Mg2IrPt (space group Fm-3m) was studied in r2SCAN, where its real part of the dielectric function at 633 nm equals -13 and its absorptive part ε_2 of the complex permittivity for 633 nm light equals 18. Within r2SCAN, Mg7Ga3 (space group C2/m) is found to have a real part of the dielectric function at 633 nm of -27 and an absorptive part ε_2 of the complex permittivity for 633 nm light of 29. Within r2SCAN, tetragonal BaMn2C2 (space group I4/mmm) is found to have a real part of the dielectric function at 633 nm of 3.0 and an absorptive part ε_2 of the complex permittivity for 633 nm light of 13. Within r2SCAN, orthorhombic ZrPdAl2 (space group Pnma) is found to have a real part of the dielectric function at 633 nm of -0.16 and an absorptive part ε_2 of the complex permittivity for 633 nm light of 27. Within r2SCAN, tetragonal La3Mg2Zn (space group P4/mmm) is found to have a real part of the dielectric function at 633 nm of -5.8 and an absorptive part ε_2 of the complex permittivity for 633 nm light of 19. Within r2SCAN, orthorhombic Sr3Ca4Au4 (space group Immm) is found to have a real part of the dielectric function at 633 nm of -12 and an absorptive part ε_2 of the complex permittivity for 633 nm light of 10. monoclinic TiNb5C5 (space group C2/m) was studied in r2SCAN, where its real part of the dielectric function at 633 nm equals 5.3 and its absorptive part ε_2 of the complex permittivity for 633 nm light equals 22. orthorhombic Mg3AgZn (space group Cmcm) was studied in r2SCAN, where its real part of the dielectric function at 633 nm equals -28 and its absorptive part ε_2 of the complex permittivity for 633 nm light equals 15.